First-principles data

Tl2Cu2PuSe4 [C2/m, no. 12]
functional: r2SCAN+rVV10
unit cell volume (18 atoms): 438.1 Å³

GeSi2 [P-3m1]
functional: vdW-DF3-opt2
unit cell volume: 126.5 Å³
number of atoms in the cell: 6

MgO [Cmc21, no. 36]
functional: r²SCAN
unit cell volume: 93.88 Å³
number of formula units Z: 4

CdFeTe2 [P-4m2, no. 115]
functional: MACE-MPA-0 (machine-learned potential)
unit cell volume (Z = 1): 129.5 Å³

wurtzite CdSe [P63mc]
functional: DFT-LDA
unit cell volume (4 atoms): 110.2 Å³
volume per atom: 27.55 Å³

ordered WTe0.5S1.5 [P63/mmc, no. 194]
functional: r2SCAN+rVV10
unit cell volume (24 atoms): 483.6 Å³

La2Rh3Ge5 [Ibam, no. 72]
functional: r²SCAN
unit cell volume (40 atoms): 754.0 Å³

Hf2ScN [P63/mmc, no. 194]
functional: r²SCAN
unit cell volume (Z = 2): 140.8 Å³